DFT results

formula	space group	theory	result
Li2MnSiO4	Pnma	r²SCAN+U	nearest neighbours (Si–O) 1.64 Å; nearest neighbours (Li–O) 1.93 Å; nearest neighbours (Mn–O) 2.05 Å
KMo2O2F9	P2/c	r²SCAN+rVV10	nearest neighbours (Mo–O) 1.66 Å; nearest neighbours (Mo–F) 1.86 Å; nearest neighbours (K–F) 2.74 Å